Simulation summary

r2SCAN with HSE06's opening run on amorphous SiO2/predominantly crystalline HfO2 with an oxide layer of 75% niobium and 25% calcium (remark: a learned potential made the glass) finished: calculated slab band-gap energy = 4.162 eV
r2SCAN with HSE06's opening run on amorphous SiO2/predominantly crystalline HfO2 with an oxide layer of 50% gallium and 50% molybdenum (remark: a learned potential made the glass) finished: calculated slab band-gap energy = 3.462 eV
r2SCAN with HSE06's opening run on amorphous SiO2/largely crystalline HfO2 with an oxide layer of 75% Dy and 25% Ta (remark: a learned potential made the glass; 4f levels left out) finished: calculated slab band-gap energy = 4.969 eV